First-principles data

CrZrHf$_{2}$N$_{4}$ (Pmmm, orthorhombic)
functional: HSE06
remark: another spin order may be lower
magnetic moment: 3.0 μB/formula unit

ReIn$_{36}$Te$_{18}$Se$_{17}$ (P3m1, trigonal)
functional: r2SCAN+rVV10
remark: the magnetic order is undecided
magnetic moment: 3.00 μB/formula unit

YAu2 (Fd-3m)
functional: PBE
total magnetic moment per formula unit: 0.00 μB

V$_{2}$Rb$_{3}$Br$_{9}$ (P6$_{3}$/mmc, hexagonal)
functional: r2SCAN+U+rVV10
net magnetic moment: 4.00 μB per formula unit

Rh$_{4}$VTi$_{3}$ (I4/mmm, tetragonal)
functional: HISS
remark: another spin order may be lower
net magnetic moment: 2.26 μB/formula unit

Na$_{3}$La$_{2}$B$_{3}$O$_{9}$ (C2, monoclinic)
functional: r2SCAN
net moment: 0.00 μB/formula unit

AlCo$_{8}$Ti$_{3}$ (P3m1, trigonal)
functional: PBEsol
remark: another spin order may be lower
total spin moment: 3.39 μB/formula unit

Mg2V2CrO8 (Cmce)
functional: r2SCAN
remark: another spin order may be lower
magnetic moment: 4.00 μB per formula unit

VTi$_{47}$Ge$_{47}$Si (Pm, monoclinic)
functional: r2SCAN
remark: the magnetic order is undecided
net magnetic moment per f.u.: 0.45 Bohr magnetons

MnCd$_{2}$PN$_{4}$ (Fmm2, orthorhombic)
functional: PBEsol
net magnetic moment: 0.00 μB per formula unit

InCo$_{4}$Fe$_{2}$Ge (R-3m, rhombohedral)
functional: PBE
remark: another spin order may be lower
magnetic moment: 10.95 μB/formula unit

MnBiO$_{3}$ (R3, rhombohedral)
functional: r2SCAN+U
net moment: 4.0 μB/formula unit

MoMgF$_{6}$ (R-3, rhombohedral)
functional: r2SCAN+U
remark: the magnetic order is undecided
net moment: 2.0 μB/formula unit

Pb2TiSnO6 (I4mm)
functional: r2SCAN
total spin moment: 0.00 μB per formula unit

LuCs$_{3}$Cl$_{6}$ (Fm-3m, cubic)
functional: r2SCAN0
total spin moment: 0.00 μB/formula unit

SrLi$_{4}$P$_{3}$ (I4/mmm, tetragonal)
functional: r2SCAN
total magnetic moment: 0.00 μB/formula unit

chalcopyrite ZnGeP2 (I-42d)
functional: HSEsol
magnetic moment: 0.00 μB per formula unit

Mg7Pd2Ga2 (C2/m)
functional: r2SCAN
total magnetic moment: 0.00 μB/formula unit

FeCo (R-3m, rhombohedral)
functional: AM05
total magnetic moment: 3.99 μB/formula unit

Ga$_{8}$Sr$_{3}$ (Immm, orthorhombic)
functional: r2SCAN
total spin moment per formula unit: 0.00 μB

ZrCu$_{2}$Ba$_{2}$S$_{5}$ (C2/m, monoclinic)
functional: HSE06+D3
total magnetic moment per formula unit: 0.00 μB

VTi$_{2}$HfO$_{8}$ (Pm, monoclinic)
functional: r2SCAN+D3(BJ)-ATM
remark: another spin order may be lower
net moment per formula unit: 1.00 μB

Fe$_{6}$GeSi (P4/mmm, tetragonal)
functional: RPBE
net magnetic moment: 12.70 μB per formula unit

Ti6MoGa (P-6m2)
functional: r2SCAN
magnetic moment: 0.00 μB per formula unit